Calculated properties

SrNiSn (Pnma, no. 62) | r²SCAN | formation energy: -0.4 eV/atom
C₅H₁₀N₁₀O₂ (P1̄, no. 2) | rVV10 | formation energy: 0.0 eV/atom
NbVO₄ (Cmcm, no. 63) | PBEsol (remark: doubtful: two programs disagree under PBEsol) | formation energy: -2.4 eV/atom
Ta₆Mo₅Cr (Immm, no. 71) | r²SCAN | formation energy: -0.1 eV/atom
CaRh2O4 (Fd-3m) | r²SCAN | formation energy: -1.6 eV/atom
Pt₂B (Fm3̄m, no. 225) | r²SCAN | formation energy: -0.2 eV/atom
IrB₄ (R3̄m, no. 166) | TM | formation energy: 0.1 eV/atom
La₃AlC (Pm3̄m, no. 221) | LAK | formation energy: -0.3 eV/atom